First-principles data

| Compound | Space group | Theory | Intrinsic carrier density at 600 K [cm^-3] | Intrinsic carrier density at 900 K [cm^-3] |
|---|---|---|---|---|
| monoclinic MgSc$_2$HfN$_4$ | P2/m | HSE06 + SOC | 3.2e+16 | 7.1e+17 |